First-principles data

| compound | space group | case | functional | result |
|---|---|---|---|---|
| SbP2O7 | P21/c | - | r²SCAN | gap slope with pressure 79.8 meV/GPa; calculated gap slope with log volume -3.79 eV; calculated least direct gap slope with log volume -4.32 eV; hydrostatic bulk modulus 47.5 GPa |
| GaAs(100) with a SiS2(010) overlayer | - | - | r2SCAN+rVV10 | work of separation 0.309 J/m²; shortest distance across 3.08 Å; interface dipole -0.673 eV |
| BiMgO3 (bismuth magnesium oxide) | Pnma, no. 62 | hole transport | HSE06 + spin-orbit coupling | Seebeck coefficient at 900 K (doping 1e+18 per cm³) 10 μV/K; Seebeck coefficient at 900 K (doping 1e+19 per cm³) 10 μV/K; Seebeck coefficient at 900 K (doping 1e+20 per cm³) 12 μV/K; Seebeck coefficient at 900 K (doping 1e+21 per cm³) 29 μV/K |
| Ra2LaNbO6 (radium lanthanum niobium oxide) | C2/m, no. 12 | - | HSE | calculated band gap 4.47 eV |
| Ba2Ta2O7 (barium tantalum oxide) | Imma, no. 74 | mobile electrons | HSE06 + spin-orbit coupling | Seebeck coefficient at 600 K (doping 1e+18 per cm³) -555 μV/K; Seebeck coefficient at 600 K (doping 1e+19 per cm³) -360 μV/K; Seebeck coefficient at 600 K (doping 1e+20 per cm³) -184 μV/K; Seebeck coefficient at 600 K (doping 1e+21 per cm³) -77 μV/K |
| Mg1 Pb2 S1 Se2 | Imm2, no. 44 | constrained to the Pb2CdSSe2 lattice | PET-MAD-S 1.6 (machine-learned potential) | lowest optical phonon at the zone centre (negative if imaginary) -27.88 cm⁻¹ |
| orthorhombic MnCoSi | Pnma | +3% biaxial strain in the (001) plane, other dimensions held | AM05 | magnetic moment 1.17 μB per atom |
| Cl3 O1 W1 | P42/mnm, no. 136 | - | r2SCAN+U+rVV10 | electrons per atom (filled shells, W 5d) 3.5; band centre from the valence band top (filled shells, W 5d) -4.30 eV; electrons per atom (filled shells, O 2p) 4.8; band centre from the valence band top (filled shells, O 2p) -4.66 eV; electrons per atom (filled shells, Cl 3p) 5.3; band centre from the valence band top (filled shells, Cl 3p) -2.68 eV |
| Ag5InSn intermetallic | C2/c, no. 15 | - | r²SCAN | magnetic moment 0.00 μB per atom |
| Bi2ZnO5 (bismuth zinc oxide) | Pbca, no. 61 | - | r2SCAN shifted to the HSE06 gap | refractive index at long wavelengths 2.40; electronic permittivity 5.77; refractive index at 589 nm 2.73; birefringence at long wavelengths 0.053; birefringence at 589 nm 0.158; onset of direct absorption at 1 per μm 1.83 eV |
| ThHTeI | R3m | - | r2SCAN+rVV10 | rms displacement along one axis at 0 K (Th) 0.030 Å; rms displacement along one axis at 0 K (H) 0.140 Å; rms displacement along one axis at 0 K (Te) 0.038 Å; rms displacement along one axis at 0 K (I) 0.041 Å |
| 2H-WS2 | P63/mmc | interstitial H | r2SCAN+rVV10 with HSE06 band edges | unpaired electrons (charge +1) 0.00; unpaired electrons (charge 0) 1; unpaired electrons (charge -1) 0.00 |